Calculated properties

r²SCAN+rVV10 gives orthorhombic BaCO$_3$(101) covered by tetragonal BaSrTi$_2$O$_6$(110) [perovskite (100)] a work of separation W$_{sep}$ of 0.92 J m⁻² and a shortest film–substrate distance of 2.05 Å. HSE06 gives Tl$_3$RhO$_3$ (P2$_1$/m, monoclinic) a calculated minimum vertical gap between the valence and conduction bands of 0.89 eV, a calculated SOC-corrected band gap of 0.45 eV and a calculated smallest direct gap including spin–orbit coupling (SOC) of 0.85 eV. HSE06 predicts that the complex formed by Sn on the Hf site and Sn on the Hf site in monoclinic HfO$_2$ has a (+1/0) donor level above the valence band of 0.20 eV, a (+1/0) donor level below the conduction band of 5.49 eV, a (0/-2) transition level above the valence band of 4.45 eV and a (0/-2) transition level below the conduction band of 1.24 eV. r2SCAN predicts that Ni2NbSn (Fm-3m) has a mean Bader charge on nickel atoms of -0.57 e, a mean Bader charge on niobium atoms of 1.09 e and a mean Bader charge on tin atoms of 0.04 e. r2SCAN gives V$_2$AuAl (P4/mmm, tetragonal) a V-site μ$_{spin}$ magnitude (incl. SOC) of 1.65 μ_B. r2SCAN predicts that AgSe$_3$ (I4/mmm, tetragonal) has a real part ε$_1$ of the complex permittivity for 633 nm light of -23 and an ε″(633 nm) of 4.2. r2SCAN predicts that CaAg$_2$S$_2$ (P-3m1, trigonal) has a specific heat c$_v$ at 298 K of 0.370 J/g·K. r2SCAN predicts that Ag$_2$GeTe$_3$ (Imm2, orthorhombic) has a density of states N(E) averaged over approximately E$_F$ ± 0.2 eV of 0.176 states/eV per atom.